Calculated properties

thallium(I) orthovanadate (Tl₃VO₄) [Imm2], electrons in the conduction band by HSE06 with spin–orbit coupling -> 300 K Seebeck coefficient when doped to 1e+18 carriers per cubic centimeter -602 uV/K, 300 K Seebeck coefficient when doped to 1e+19 carriers per cubic centimeter -406 uV/K, 300 K Seebeck coefficient when doped to 1e+20 carriers per cubic centimeter -227 uV/K, 300 K Seebeck coefficient when doped to 1e+21 carriers per cubic centimeter -91 uV/K
barium antimonide Ba₅Sb₄ [Cmce], holes in the valence band by r²SCAN with spin–orbit coupling (remark: The undoped crystal's own electrons and holes change the coefficient by 10 μV/K or more up to 10¹⁹ per cm³ at 600 K and up to 10²⁰ at 900 K, and the second set's often at heavier doping and lower temperature too. Those values hang on the gap, and on giving electrons and holes the same relaxation time. r2SCAN usually makes a gap too narrow. HSE06 gives these bands a gap of 0.69 eV) -> 300 K Seebeck coefficient when doped to 1e+18 carriers per cubic centimeter 476 uV/K, 300 K Seebeck coefficient when doped to 1e+19 carriers per cubic centimeter 282 uV/K, 300 K Seebeck coefficient when doped to 1e+20 carriers per cubic centimeter 117 uV/K, 300 K Seebeck coefficient when doped to 1e+21 carriers per cubic centimeter 1 uV/K